Compound & Space group & Case & expt. & Method & Remark & WF [eV] \\
\hline
GdCoC & P42/mmc & (100) surface, ending in Co2C over Gd2C & - & r2SCAN & - & 4.50 \\
ScNb$_{2}$Al$_{4}$ intermetallic & I4/mmm, tetragonal & (110) slab, terminated by Al over 2 Nb & - & r2SCAN & - & 4.62 \\
Ti5AlSb2 & I4/mcm & (100) surface & - & r2SCAN & - & 4.19 \\
PdAg intermetallic & P-6m2, hexagonal & (11-20) slab, 7.0 Å film & - & r2SCAN & - & 4.30 \\
SnGeTe3 & Ima2 & (010) surface, 6.3 Å film & - & LDA & - & 5.08 \\
strontium tin sulfide (SrSnS$_{2}$) & Pmn2$_{1}$, orthorhombic & (100) slab, 6.2 Å film & - & r2SCAN & doubtful & 3.30 \\
DyCuAl intermetallic & P-62m, hexagonal & (10-10) slab, 6.0 Å film & - & PBEsol & doubtful & 2.88 \\
A15 Nb3Pt & Pm-3n & (211) surface & - & r2SCAN & - & 4.00 \\
Y4Mg3Zn & P4/mmm & (110) surface & - & r2SCAN & - & 3.61 \\
C40 TiSi2 & P6222 & (10-10) surface & TiSi2 (Fddd): work function = 4 eV (approximate mid-value of reported values) & r2SCAN & - & 3.82 \\
zirconium phosphide (Zr$_{3}$P) & P4$_{2}$/n, tetragonal & (001) slab, terminated by P (out of ZrP) over Zr (out of ZrP), Zr, Zr, Zr, Zr and ZrP & - & r2SCAN & - & 3.75 \\
CuGeSiP$_{3}$ & Cm, monoclinic & (100) slab, terminated by GeP over SiP & - & r2SCAN & - & 5.42 \\
strontium magnesium iron oxide (Sr$_{4}$MgFe$_{3}$O$_{12}$) & Im-3m, cubic & (110) slab, terminated by a half layer of O over Sr$_{2}$MgFeO$_{2}$ & - & r2SCAN & - & 4.63 \\
vanadium iron boride (VFe$_{2}$B$_{4}$) & Immm, orthorhombic & (011) slab, terminated by Fe over B & - & r2SCAN & - & 4.42 \\
dinickel boride & Cmce, orthorhombic & (112) slab, no spin & - & r2SCAN & - & 5.10 \\
SrGaSn & P63/mmc & (0001) surface, ending in Sn over Ga & - & r2SCAN & - & 4.98 \\